Simulation summary

crystal  symmetry  theory  result
titanium triselenide  P2₁/m  rev-vdW-DF2  cell volume V 170.9 Å³; number of formula units Z 2
lanthanum nickel carbide  Cc  r²SCAN  cell volume V 220.2 Å³; number of formula units Z 4; volume per atom 13.76 Å³
potassium platinum fluoride KPtF₃  Pm3̄m  AM05  cell volume V (Z = 1) 80.83 Å³
ZnHg₃Se₃Te  R3m  r²SCAN  cell volume V (hexagonal axes) 698.9 Å³; number of formula units Z 3
intermetallic Ta₇V₆  R3̄m  PBEsol  cell volume V (hexagonal axes, Z = 3) 611.3 Å³; volume per atom 15.67 Å³
Mg₂NBr  P4/nmm  r²SCAN  cell volume V 141.7 Å³; number of atoms in the cell 8
Rh₂BaGeAs  I4mm  PBEsol  cell volume V (Z = 2) 208.2 Å³
DyBa₂SbO₆  Fm3̄m  GAM  cell volume V 627.5 Å³; number of formula units Z 4
SnSi₈C  Cm  GFN1-xTB (tight binding)  cell volume V (Z = 2) 400.5 Å³; volume per atom 20.03 Å³
rhodium palladium platinum oxide Rh₄PdPt₃O₈  R3̄m  r²SCAN  cell volume V (hexagonal axes) 574.3 Å³; number of formula units Z 3
In₂Na₂Te₃S  C2  r2SCAN+rVV10  cell volume V 540.0 Å³; number of formula units Z 2; volume per atom 33.75 Å³
AlGa₃P₂As₂  Amm2  PBEsol  cell volume V 342.6 Å³; number of atoms in the cell 16